Simulation summary

CrB-type niobium monoboride, +1.6% equibiaxial strain in (001) by DFT (PBEsol) → lowest q = 0 optical phonon frequency ν_opt (minus sign if imaginary) 216.3 cm⁻¹
Rb4PtSi2O7 (space group P-1) by DFT (r2SCAN) → elastic constant C44 27.0 GPa, elastic constant C55 18.2 GPa, elastic constant C66 16.1 GPa, elastic constant C14 -3.4 GPa, elastic constant C15 3.7 GPa, elastic constant C16 2.0 GPa
BaSrAuSb (space group F-43m), holes by HSE06 + spin-orbit coupling → peak thermoelectric power factor per relaxation time at 300 K for a thermopower magnitude of 100 μV/K or more 21 ×10¹⁰ W/(m K² s)
yttrium oxysulfide (space group P6_3/mmc) by DFT (r2SCAN) → rigidity modulus 66.6 GPa, modulus of elasticity 170 GPa, Poisson's ratio 0.28, density ρ 4.86 g cm⁻³, bulk modulus 127 GPa, universal anisotropy index (5G_V/G_R + K_V/K_R − 6) 0.08 [measured: Y2O2S (trigonal, P-3m1): density = 4.86 g/cm³ (293 K)]
Ba2Ti3O8 (space group C2/m), electrons by r²SCAN + spin-orbit coupling → S (300 K, doping 1e+18 cm⁻³) -698 uV/K, S (300 K, doping 1e+19 cm⁻³) -500 uV/K, S (300 K, doping 1e+20 cm⁻³) -306 uV/K, S (300 K, doping 1e+21 cm⁻³) -129 uV/K
potassium tetracyanocuprate(I) (space group R3c) by DFT (r2SCAN) (remark: signs depend on the cell's orientation) → r33^el 0.82 pm/V, r13^el -0.80 pm/V, r22^el 0.19 pm/V, r51^el -0.81 pm/V
TiSnSe4 (space group P-3m1) by rev-vdW-DF2 → mean atomic volume 25 Å3/atom
La6TiNbBi10 (space group P-31m) by vdW-DF2 (remark: doubtful: it includes the strain energy of another functional's geometry) → formation energy per atom -0.6 eV/atom
α-nickel(II) sulfide, O in an interstitial position (O(i)) by DFT (r2SCAN) → partial atomic volume of a single added O atom 121.2 Å^3, ΔM_tot of the cell on adding one O atom 0.00 Bohr magnetons
manganese gold nitride Mn3AuN (space group Pm-3m), (111) face, terminated by N over Mn3Au by DFT (r2SCAN) → workfunction 4.9 eV
Zr2Zn2Sn (space group Cmmm) by r²SCAN+rVV10+SOC → computed bandgap energy 0.0 eV
Na2H2S (space group I4/mmm) by DFT (r2SCAN) → conduction-band density-of-states effective mass 1.3 m0, N_C (300 K) 3.5e+19 per cm³, energy difference between the first and second conduction bands 1.55 eV, hole mass 2.1 m0, effective hole mass for density of states calculations 13 m0, 300 K effective density of valence-band states N_V 1.1e+21 per cm³